Computed values

Calculations on F on S's site in Ag2ZnIn2S5 (space group Cm) (site 2a at 0.71 0 0.47, in the growth that favours it most) with r²SCAN with HSE06 band edges yield a defect formation enthalpy with the Fermi energy at midgap of 0.96 eV.
With r²SCAN, we obtain for Sc2RhAl3 (space group P63/mmc) a nearest-neighbour Rh–Al distance of 2.60 Å and a nearest-neighbour Sc–Al distance of 3.01 Å.
With HSE, we obtain for Tl4HgCl4 (space group I4/m, no. 87) a theoretical bandgap of 2.63 eV.
Calculations on CsNaMgO2 (space group C2/c, no. 15) with r²SCAN-L yield an average volume per atom of 16.6 Å³/atom.
With r²SCAN+U, we obtain for RbCr(CO3)2 (space group R-3, no. 148) an effective density of states for holes at T = 300 K of 1.3e+21 cm^-3, an energy offset ΔE to the next same-spin valence band of 0.00 eV and an energy offset to the valence-band maximum of the other spin channel of 0.49 eV.
Calculations on BeZn2SeTe2 (space group P3m1) with GGA-PBEsol yield a lowest optical phonon frequency at Γ (imaginary shown as negative) of 40.62 cm^-1.
With N12, we obtain for Va_Cd^0 in Yb5Cu2Cd (space group I4/mcm, no. 140) (32-atom cell, μ_i = μ_i(pure element)) (remark: doubtful: it includes the strain energy of another functional's geometry) a defect formation enthalpy ΔH_f of 1.29 eV.
With r²SCAN, we obtain for Ir2ZnB2 (space group I4/mmm, no. 139) a plasma frequency along the a axis of 3.4 eV and an ω_p (E ∥ c) of 1.1 eV.